Simulation summary

| Crystal | Symmetry | Theory | Plasma frequency [eV] | r.m.s. Fermi speed [×10⁵ m/s] | Product of resistivity and mean free path [×10⁻¹⁶ Ω m²] | Lowest free-carrier plasma energy [eV] | Largest principal plasma frequency [eV] | Resistivity–mean free path product along the best axis [×10⁻¹⁶ Ω m²] |
|---|---|---|---|---|---|---|---|---|
| PdPt7Si2 | I4/mmm | DFT (r2SCAN) | 4.98 | 5.44 | 12.1 | 3.67 | 5.52 | 10.1 |
| Ca5Pt2Au | I4/mcm | DFT (r2SCAN) | 2.79 | 3.64 | 25.1 | 2.61 | 2.88 | 24.2 |